With HSE06, we obtain for WNb in Fd-3m a cell volume V (Z = 8) of 265.4 Å³ and a volume per atom of 16.59 Å³. With r2SCAN, we obtain for V2Rh3O10 in P21/c a cell volume V of 384.3 Å³ and a number of formula units Z of 2. With r2SCAN, we obtain for WSI in F-43m a cell volume V of 1139 Å³, a number of formula units Z of 16 and a volume per atom of 23.72 Å³. Calculations on V2Ni3 in Cmcm with r2SCAN yield a cell volume V of 229.8 Å³ and a number of atoms in the cell of 20. Calculations on GdO2 in C2/m with HSE06 yield a cell volume V of 161.7 Å³ and a number of atoms in the cell of 12. With r²SCAN+D3(BJ)-ATM, we obtain for PtPdSr2P2 in Pc a cell volume V (12 atoms) of 255.4 Å³. Calculations on Sc2Sr2O5 in P4/mmm with MS2 yield a cell volume V (9 atoms) of 131.3 Å³. Calculations on Na2GeN2 in Ibam with HSE06 yield a cell volume V (20 atoms) of 275.6 Å³. With HSE06, we obtain for CsAgAuSb in P3212 a cell volume V of 557.0 Å³ and a number of atoms in the cell of 12. Calculations on BaMnAs2 in P21/m with r2SCAN yield a cell volume V (8 atoms) of 206.4 Å³. Calculations on HZO in R-3m with PBEsol yield a cell volume V (hexagonal axes) of 384.3 Å³, a number of atoms in the cell of 36 and a volume per atom of 10.67 Å³. Calculations on CoNi4Si10 in I4/m with PBEsol yield a cell volume V of 385.0 Å³, a number of atoms in the cell of 30 and a volume per atom of 12.83 Å³. With AM05, we obtain for Rh3Hf2Sc in P4/mmm a cell volume V of 99.57 Å³ and a number of atoms in the cell of 6. With r²SCANh, we obtain for zinc antimonate in P42/mnm a cell volume V (Z = 2) of 201.4 Å³ and a volume per atom of 11.19 Å³. With PBE, we obtain for C7Si5 in P3m1 a cell volume V of 121.6 Å³ and a number of formula units Z of 1. With r²SCAN+rVV10, we obtain for MgLi2H4 in I4/mmm a cell volume V (Z = 2) of 143.6 Å³.